DFT results

LiLaSnS4 in Ama2 by r²SCAN+rVV10 => magnetic moment per formula unit 0.00 μB